{"formula": "Sr4BiTe2Br", "sg": "I4/mmm", "xc": "HSEsol", "calculated band gap [eV]": 1.49}
{"formula": "HfWB2", "sg": "Amm2", "xc": "DFT (LDA)", "calculated band gap [eV]": 0.00}
{"formula": "CsCoPuSe3", "sg": "Cmcm", "xc": "r²SCAN+rVV10", "calculated band gap [eV]": 0.00}
{"formula": "Eu4LuSn3S12", "sg": "Pmc21", "xc": "DFT-HSE06", "calculated band gap [eV]": 0.00}
{"formula": "CdSb2", "sg": "I4122", "xc": "DFT-HSE06", "calculated band gap [eV]": 0.37}
{"formula": "CaCrTeO6", "sg": "P-31c", "xc": "DFT-HSE06", "calculated band gap [eV]": 2.82}
{"formula": "InTiVI6", "sg": "C2", "xc": "DFT-HSE06", "calculated band gap [eV]": 1.43}
{"formula": "LaRh3Pd2", "sg": "P6/mmm", "xc": "DFT-r2SCAN", "calculated band gap [eV]": 0.00}
{"formula": "beryllium polonide", "sg": "F-43m", "xc": "HSE06+D3", "calculated band gap [eV]": 2.07}
{"formula": "Cs3Pu3SbS8", "sg": "R-3m", "xc": "r²SCAN+rVV10", "calculated band gap [eV]": 0.00}
{"formula": "BeCdSi2As4", "sg": "I-4", "xc": "DFT-HSE06", "calculated band gap [eV]": 1.81}
{"formula": "HfAg2", "sg": "P4/nmm", "case": "under an applied pressure of 7.5 GPa", "xc": "DFT-r2SCAN", "calculated band gap [eV]": 0.00}
{"formula": "SnTe2", "sg": "P21/m", "xc": "DFT-HSE06", "calculated band gap [eV]": 0.00}
{"formula": "yttrium orthochromite", "sg": "C2/c", "xc": "r²SCAN+U", "calculated band gap [eV]": 2.81}
{"formula": "BaSrCdSb2", "sg": "Cm", "xc": "B3LYP+SOC", "calculated band gap [eV]": 1.22}
{"formula": "rhombohedral BaBiO3", "sg": "R-3", "case": "-3% uniaxial strain along [0001], other dimensions held", "xc": "DFT-HSE06", "calculated band gap [eV]": 1.07}